DFT results

Formula, Space group, System, Functional, Remark, Result
intermetallic Sc4Mg3Rh, "P4/mmm, tetragonal", -, r2SCAN meta-GGA, -, Im ε_inter at ħω = 0.5 eV 59; Im ε_inter at ħω = 0.75 eV 33; Im ε_inter at ħω = 1 eV 26; Im ε_inter at ħω = 1.25 eV 21; Im ε_inter at ħω = 1.5 eV 17; Im ε_inter at ħω = 2 eV 12
intermetallic HfPt2Ag, "P4/mmm, tetragonal", -, r2SCAN meta-GGA, -, Im ε_inter at ħω = 3 eV 13; Im ε_inter at ħω = 5 eV 14
Sr4AlTaO8, Cmmm, "neutral Ta vacancy, Ta-rich", r2SCAN meta-GGA, -, ΔE_f 16.27 eV
C8H4I2O2, C2/c, -, rVV10, -, lowest optical-branch frequency at the BZ center (negative for an imaginary mode) 33.94 1/cm
SrCaY2Au4Zn4, "C2/m, monoclinic", -, PET-MAD-S 1.6 (machine-learned potential), -, polycrystalline transverse sound velocity 1.666 km/s; Debye temperature derived from elastic moduli 198.3 K
intermetallic ZrPd3, "Pm-3m, cubic", -, PET-OMat-S (machine-learned potential), -, lowest optical-branch frequency at the BZ center (negative for an imaginary mode) 131.2 1/cm
Ca2HgO2I2, C2/m, -, MGGAC, -, electron effective mass 0.50 m₀
lithium tin sulfide (Li2SnS3), "C2/c, monoclinic", -, r2SCAN+SOC, -, undoped thermopower S at 900 K with relaxation time inversely proportional to the DOS -810 μV/K
cesium radium iodide (CsRa2I5), "Immm, orthorhombic", -, r2SCAN+rVV10, -, atomic volume 50.9 Å³ per atom
lithium calcium iridium chloride (Li2CaIrCl8), "P-1, triclinic", -, r2SCAN+rVV10, -, electron DOS effective mass 12 m₀; conduction-band effective DOS at 300 K 1e+21 per cm³; energy difference from the first conduction band to the next with the same spin 1.85 eV; m_h 13 m₀; effective hole mass for density of states calculations 10 m₀; hole effective density of states (Nv) at 300 K 8.2e+20 per cm³
copper antimony ditelluride, "Pnma, orthorhombic", 300 K, r2SCAN+rVV10, -, cubic-to-harmonic force ratio in percent at classical thermal displacements 23; four-phonon scattering as a percentage of all scattering of heat-carrying phonons 14; percentage contribution of tunneling to thermal conductivity 7
kambaldaite (NaNi4(CO3)3(OH)3·3H2O), -, -, r2SCAN+U+rVV10, -, atomic volume 8.6 Å³ per atom
intermetallic Sr2Au2Zn3, "C2/m, monoclinic", -, r2SCAN meta-GGA, -, 5d orbital population per Au atom (occupied states) 9.8; mean energy of the filled gold 5d states measured from the Fermi level -5.04 eV; 3d orbital population per Zn atom (occupied states) 10; mean energy of the filled zinc 3d states measured from the Fermi level -7.53 eV
orthorhombic perovskite yttrium orthocobaltite, -, electron carriers, HSE06+SOC, -, Seebeck coefficient α for a doping density of 1e+18/cm³ at 600 K -754 μV/K; Seebeck coefficient α for a doping density of 1e+19/cm³ at 600 K -556 μV/K; Seebeck coefficient α for a doping density of 1e+20/cm³ at 600 K -359 μV/K; Seebeck coefficient α for a doping density of 1e+21/cm³ at 600 K -174 μV/K
CsSnSbS3, "P2_1/m, monoclinic", Sn-119 Mossbauer data, r2SCAN+rVV10, -, Sn isomer shift relative to CaSnO3 or SnO2 3.42 mm/s; Sn Mössbauer ΔE_Q 1.41 mm/s; EFG tensor eigenvalue V_zz for Sn -17.0 ×10²¹ V/m²; Sn quadrupolar asymmetry parameter η_Q 0.00
amorphous Sn77Zn13W10 oxide, -, -, r2SCAN+rVV10, a learned potential made the glass, mean Born effective charge of oxygen -2.05 e; mean Born effective charge of tin 4.17 e; mean Born effective charge of tungsten 5.33 e; mean Born effective charge of zinc 2.33 e